| crystal | symmetry | theory | shear modulus [GPa] | Young's modulus [GPa] | Poisson ratio | density [g/cm³] | hydrostatic bulk modulus [GPa] | universal anisotropy index |
|---|---|---|---|---|---|---|---|---|
| Hf3Ni4Bi2Sb2 | I-42m | DFT-r2SCAN | 65.6 | 166 | 0.26 | 10.6 | 115 | 0.01 |